UCoAs₂ (uranium cobalt arsenide) (No. 129) was studied in MS-B86bl, where its average DOS within approximately ±0.2 eV of the Fermi level equals 1.872 states/eV per atom, its spin polarisation near the Fermi level equals 39.10 % and its largest single-site spin moment (m_max) equals 1.162 μ_B.
Within r²SCAN+D3(BJ), N₂SeS₂O₂ (No. 15) is found to have a cell volume per atom of 17.4 Å³/atom.
monolayer Bi2Te3 on Ru(0001) was studied in r²SCAN+rVV10 (remark: the sheet didn't stay whole), where its Wad (unrelaxed) equals 2.43 J m⁻², its interface distance d equals 2.29 Å, its work function Φ of the contact equals 5.21 eV and its vacuum level change (sheet-covered minus bare surface) equals -0.639 eV.
Within r²SCAN+rVV10 with independent particles and HSE06's gap, at 1550 nm, HfH₂Te (No. 160) (gap: HSE06, wavelength: 1550, thickness: 500) is found to have a refractive index n at 1550 nm (below the direct band gap) of 4.236 and a birefringence at 1550 nm (if below the direct band gap) of 0.795.
Ba₂Sc₂Ge₂O (No. 139) was studied in r²SCAN+rVV10, where its compression modulus equals 45 GPa.
LaAuSn intermetallic (No. 194) was studied in r2SCAN, where its total DOS at the Fermi energy calculated with SOC equals 0.25 per eV per atom.
Y₂PtCu₃ intermetallic (No. 25) was studied in r2SCAN, where its reflectivity (450 nm) equals 49 %, its reflectivity (550 nm) equals 46 %, its reflectivity (633 nm) equals 64 % and its reflectivity (650 nm) equals 66 %.
Within r²SCAN+rVV10, Tl5PaS5 (C2/m) is found to have a ΔHf of -0.85 eV atom⁻¹.
Within r²SCAN+U, Ba2MnO3 (C2/c) is found to have a compression modulus of 75 GPa.
Within HSE06, Ca3Ag2Ga (P4/mmm) (-2% biaxial strain in the (100) plane) is found to have an average DOS within approximately ±0.2 eV of the Fermi level of 0.585 states/eV per atom and a ⟨σ∥⟩ (tension positive) of -1.230 GPa.
Within r2SCAN, SrMnFeAs₂ (strontium manganese iron arsenide) (No. 119) is found to have a magnitude of CQ(Mn) of 27.7 MHz, a highest ν_NQR(Mn) of 8.30 MHz, an electric field gradient Vzz at Fe of 7.59 ×10²¹ V/m², an asymmetry parameter η of the Fe EFG tensor of 0.42, an electric field gradient Vzz at As of -5.14 ×10²¹ V/m² and an asymmetry parameter η of the As EFG tensor of 0.83.
V₄O₃F₉ (No. 1) was studied in r²SCAN+U, where its computed band gap Eg equals 1.43 eV.
delta-FeAl₃Si₂ (No. 60) was studied in r2SCAN, where its plasma energy ħω_p along a equals 2.2 eV, its b-axis plasma energy equals 2.1 eV and its plasma frequency ωp along c equals 3.6 eV.
Within r2SCAN, Sc₅Ge₂Se₂ (No. 64) is found to have an average Bader volume of Sc of 12.3 Å³, an average Bader volume of Ge of 28.1 Å³ and an average Bader volume of Se of 30.2 Å³.
Within r²SCAN+rVV10, Rb₂TlSb (rubidium thallium antimonide) (No. 11) is found to have an average Bader volume of Rb of 33.6 Å³, an average Bader volume of Tl of 47.3 Å³ and an average Bader volume of Sb of 58.0 Å³.
Within r2SCAN, Ta₃PdCu intermetallic (No. 107) is found to have a rigidity modulus of 77.7 GPa, a Young's modulus E of 207 GPa, a Poisson's ratio of 0.33, a ρ of 14.7 g/cm3, a hydrostatic bulk modulus of 207 GPa and an A^U of 0.70.